Simulation summary

formula; space group; case; functional; remark; result
monoclinic GaSbO₄; P2/c, #13; -; PBEsol; -; "shear modulus (Hill average) 94.64 GPa; Young's modulus (Hill average) 244.3 GPa; Poisson's ratio (Hill average) 0.291; longitudinal speed of sound in a polycrystal 6.952 km/s; transverse speed of sound in a polycrystal 3.775 km/s"
orthorhombic Y₂HfN; Immm, #71; -; PET-OMat-S (machine-learned potential); -; "shear modulus (Hill average) 49.06 GPa; Young's modulus (Hill average) 121.0 GPa; Poisson's ratio (Hill average) 0.233; longitudinal speed of sound in a polycrystal 4.478 km/s; transverse speed of sound in a polycrystal 2.641 km/s; elastic Debye temperature 311.6 K"
orthorhombic KCuO; Cmcm, #63; -; SevenNet-l3i5 (machine-learned potential); -; "shear modulus (Hill average) 8.88 GPa; Young's modulus (Hill average) 23.99 GPa; Poisson's ratio (Hill average) 0.351; longitudinal speed of sound in a polycrystal 3.602 km/s; transverse speed of sound in a polycrystal 1.725 km/s; elastic Debye temperature 206.1 K"
cubic Sr₂CdSeO₆; Fm3̄m, #225; -; PBEsol; -; "shear modulus (Hill average) 57.32 GPa; Young's modulus (Hill average) 150.9 GPa; elastic constant C11 247.3 GPa; elastic constant C12 81.72 GPa; elastic constant C44 44.65 GPa"
monoclinic Na₃Au₃H₄F₂; Cm, #8; -; PET-MAD-S 1.6 (machine-learned potential); -; "shear modulus (Hill average) 7.64 GPa; Young's modulus (Hill average) 21.04 GPa; Poisson's ratio (Hill average) 0.378; longitudinal speed of sound in a polycrystal 2.439 km/s; transverse speed of sound in a polycrystal 1.081 km/s; elastic Debye temperature 147.7 K"
cubic RbKNaP; F4̄3m, #216; -; LDA; -; "shear modulus (Hill average) 9.51 GPa; Young's modulus (Hill average) 25.36 GPa; elastic constant C11 40.92 GPa; elastic constant C12 17.47 GPa; elastic constant C44 8.27 GPa"
trigonal Hg₂ZnSTe₂; P3m1, #156; -; PET-MAD-S 1.6 (machine-learned potential); -; "shear modulus (Hill average) 16.39 GPa; Young's modulus (Hill average) 43.87 GPa; elastic constant C11 70.23 GPa; elastic constant C12 31.21 GPa; elastic constant C13 29.97 GPa; elastic constant C33 85.74 GPa"
orthorhombic Ca₂SnTe₃; Immm, #71; -; PBE0; -; "shear modulus (Hill average) 24.81 GPa; Young's modulus (Hill average) 61.97 GPa; Poisson's ratio (Hill average) 0.249; longitudinal speed of sound in a polycrystal 3.878 km/s; transverse speed of sound in a polycrystal 2.243 km/s; elastic Debye temperature 231.9 K"
orthorhombic Ti₃MoPt; Cmcm, #63; -; PET-MAD-S 1.6 (machine-learned potential); -; "shear modulus (Hill average) 68.62 GPa; Young's modulus (Hill average) 178.9 GPa; Poisson's ratio (Hill average) 0.303; longitudinal speed of sound in a polycrystal 5.160 km/s; transverse speed of sound in a polycrystal 2.742 km/s; elastic Debye temperature 363.4 K"
trigonal Li₃AcSb₂; P3̄m1, #164; -; SevenNet-l3i5 (machine-learned potential); -; "shear modulus (Hill average) 16.30 GPa; Young's modulus (Hill average) 42.94 GPa; elastic constant C11 64.27 GPa; elastic constant C12 23.86 GPa; elastic constant C13 27.20 GPa; elastic constant C33 66.68 GPa"
tetragonal Ni₄BGe; P4/mmm, #123; with the lattice vectors of Ni₄BSi; PET-OMat-S (machine-learned potential); -; "shear modulus (Hill average) 48.18 GPa; Young's modulus (Hill average) 135.0 GPa; elastic constant C11 287.2 GPa; elastic constant C12 183.0 GPa; elastic constant C13 195.4 GPa; elastic constant C33 321.1 GPa"
monoclinic KHCl₂; C2/c, #15; -; MACE-MPA-0 (machine-learned potential); doubtful: it relaxed to a cell whose proportions differ from the given one's by over 8%; "shear modulus (Hill average) 3.29 GPa; Young's modulus (Hill average) 8.96 GPa; Poisson's ratio (Hill average) 0.364; longitudinal speed of sound in a polycrystal 3.075 km/s; transverse speed of sound in a polycrystal 1.420 km/s; elastic Debye temperature 156.3 K"
hexagonal Mo₂Pt₃Ni; P6̄m2, #187; -; r2SCAN; -; "shear modulus (Hill average) 66.82 GPa; Young's modulus (Hill average) 184.9 GPa; elastic constant C11 338.4 GPa; elastic constant C12 268.7 GPa; elastic constant C13 177.8 GPa; elastic constant C33 457.2 GPa"
tetragonal Au₅Pd₂Zn; I4/mmm, #139; -; MACE-MPA-0 (machine-learned potential); -; "shear modulus (Hill average) 29.91 GPa; Young's modulus (Hill average) 83.50 GPa; elastic constant C11 162.7 GPa; elastic constant C12 111.0 GPa; elastic constant C13 124.9 GPa; elastic constant C33 155.6 GPa"
monoclinic ordered In₀.₄Ga₀.₆Sb; Cm, #8; -; PET-OMat-S (machine-learned potential); -; "shear modulus (Hill average) 22.47 GPa; Young's modulus (Hill average) 56.80 GPa; Poisson's ratio (Hill average) 0.264; Vickers hardness (empirical estimate) 3.393 GPa; longitudinal speed of sound in a polycrystal 3.619 km/s; transverse speed of sound in a polycrystal 2.050 km/s"
TiCuAu; P6/mmm; 1 + 1 superlattice; EAM (force field); -; "shear modulus (Hill average) 23.19 GPa; Young's modulus (Hill average) 65.28 GPa; elastic constant C11 169.3 GPa; elastic constant C12 106.5 GPa; elastic constant C13 70.92 GPa; elastic constant C33 221.1 GPa"
TaNiCo2Cu2; Imm2; -; MACE-MPA-0 (machine-learned potential); -; "shear modulus (Hill average) 77.05 GPa; Young's modulus (Hill average) 206.6 GPa; highest zone-centre vibration of the computed cell 385.4 cm⁻¹; energy of mixing from TaNiCu4 and TaNiCo4 in the F-43m structure 58.20 meV/atom; Poisson's ratio (Hill average) 0.341; longitudinal speed of sound in a polycrystal 5.404 km/s"
trigonal Ga₃B₃As₄Sb₂; P3m1, #156; -; PBEsol; -; "shear modulus (Hill average) 48.62 GPa; Young's modulus (Hill average) 121.7 GPa; elastic constant C11 140.8 GPa; elastic constant C12 47.07 GPa; elastic constant C13 43.57 GPa; elastic constant C33 190.2 GPa"
tetragonal Y₄Ga₂O; I4/mmm, #139; -; MACE-MPA-0 (machine-learned potential); -; "shear modulus (Hill average) 37.39 GPa; Young's modulus (Hill average) 95.36 GPa; elastic constant C11 139.4 GPa; elastic constant C12 47.96 GPa; elastic constant C13 45.74 GPa; elastic constant C33 91.95 GPa"
tetragonal SrPtMg₂Si; I4mm, #107; -; PET-OMAD-S (machine-learned potential); -; "shear modulus (Hill average) 27.96 GPa; Young's modulus (Hill average) 72.83 GPa; elastic constant C11 93.14 GPa; elastic constant C12 34.50 GPa; elastic constant C13 49.38 GPa; elastic constant C33 105.7 GPa"
keutschite (AgCu₂AsS₄); -; -; MACE-MPA-0 (machine-learned potential); -; "shear modulus (Hill average) 18.03 GPa; Young's modulus (Hill average) 48.82 GPa; elastic constant C11 73.61 GPa; elastic constant C12 51.94 GPa; elastic constant C13 46.84 GPa; elastic constant C33 65.30 GPa"
monoclinic Ge₇C; Cm, #8; -; SevenNet-0 (machine-learned potential); doubtful: it relaxed to a cell whose proportions differ from the given one's by over 8%; "shear modulus (Hill average) 19.67 GPa; Young's modulus (Hill average) 53.02 GPa; Poisson's ratio (Hill average) 0.347; Vickers hardness (empirical estimate) 2.971 GPa; longitudinal speed of sound in a polycrystal 3.925 km/s; transverse speed of sound in a polycrystal 1.897 km/s"
orthorhombic BaCa₂S₃; Immm, #71; -; PET-OMat-S (machine-learned potential); -; "shear modulus (Hill average) 30.54 GPa; Young's modulus (Hill average) 75.94 GPa; Poisson's ratio (Hill average) 0.243; longitudinal speed of sound in a polycrystal 5.285 km/s; transverse speed of sound in a polycrystal 3.078 km/s; elastic Debye temperature 339.1 K"
monoclinic Ba₂LaSbO₆; C2/m, #12; -; PBEsol; -; "shear modulus (Hill average) 40.48 GPa; Young's modulus (Hill average) 109.7 GPa; Poisson's ratio (Hill average) 0.355; longitudinal speed of sound in a polycrystal 5.231 km/s; transverse speed of sound in a polycrystal 2.477 km/s"
CsK3S2; P-4m2; -; MACE-MPA-0 (machine-learned potential); -; "shear modulus (Hill average) 7.44 GPa; Young's modulus (Hill average) 19.45 GPa; elastic constant C11 26.60 GPa; elastic constant C12 14.53 GPa; elastic constant C13 8.79 GPa; elastic constant C33 33.20 GPa"
tetragonal Cd₂TiO₄; P4₃22, #95; -; MACE-MPA-0 (machine-learned potential); -; "shear modulus (Hill average) 41.52 GPa; Young's modulus (Hill average) 112.8 GPa; elastic constant C11 208.9 GPa; elastic constant C12 92.74 GPa; elastic constant C13 115.0 GPa; elastic constant C33 147.4 GPa"
Y6MoO12; R-3; -; MACE-MPA-0+D3(BJ) (machine-learned potential); -; "shear modulus (Hill average) 63.84 GPa; Young's modulus (Hill average) 166.7 GPa; elastic constant C11 221.9 GPa; elastic constant C12 113.5 GPa; elastic constant C13 89.55 GPa; elastic constant C33 255.6 GPa"
orthorhombic TiNi₅Cu₁₀; Cmmm, #65; -; EAM (force field); -; "shear modulus (Hill average) 56.49 GPa; Young's modulus (Hill average) 146.1 GPa; Poisson's ratio (Hill average) 0.293; longitudinal speed of sound in a polycrystal 4.736 km/s; transverse speed of sound in a polycrystal 2.562 km/s; elastic Debye temperature 374.1 K"
tetragonal Ta₄RuCo; I422, #97; -; PET-OMat-S (machine-learned potential); -; "shear modulus (Hill average) 48.91 GPa; Young's modulus (Hill average) 136.2 GPa; elastic constant C11 285.4 GPa; elastic constant C12 199.5 GPa; elastic constant C13 155.9 GPa; elastic constant C33 301.6 GPa"
monoclinic Hg₂Zn₄SSe₅; Cm, #8; -; PET-MAD-S 1.6 (machine-learned potential); -; "shear modulus (Hill average) 23.14 GPa; Young's modulus (Hill average) 61.13 GPa; Poisson's ratio (Hill average) 0.321; longitudinal speed of sound in a polycrystal 3.763 km/s; transverse speed of sound in a polycrystal 1.932 km/s; elastic Debye temperature 222.3 K"
tetragonal Ce₂CuO₄; I4/mmm, #139; -; MACE-MPA-0 (machine-learned potential); -; "shear modulus (Hill average) 55.51 GPa; Young's modulus (Hill average) 147.2 GPa; elastic constant C11 245.4 GPa; elastic constant C12 147.4 GPa; elastic constant C13 72.79 GPa; elastic constant C33 210.6 GPa"
cubic SrCaAuAs; F4̄3m, #216; -; PET-OMAD-S (machine-learned potential); -; "shear modulus (Hill average) 26.20 GPa; Young's modulus (Hill average) 66.77 GPa; elastic constant C11 105.1 GPa; elastic constant C12 21.31 GPa; elastic constant C44 18.95 GPa; Poisson's ratio (Hill average) 0.274"